DFT results

TaRuRhCu (space group P4mm) by WC -> density of electronic states g(E) within roughly 0.2 eV on either side of the Fermi level 0.446 states/eV per atom, Fermi-surface average of v<sub>F</sub> 3.800 10⁵ m/s
delta-Al<sub>3</sub>Ni<sub>2</sub> by PBEsol -> density of electronic states g(E) within roughly 0.2 eV on either side of the Fermi level 0.263 states/eV per atom, free-carrier plasma energy averaged over all directions 5.388 eV, ab-plane unscreened plasma frequency 5.768 eV, intraband plasma frequency ω<sub>p</sub> (E ∥ c) 4.532 eV, direction-averaged ρλ 13.40 10⁻¹⁶ Ω m², in-plane ρλ product 11.73 10⁻¹⁶ Ω m²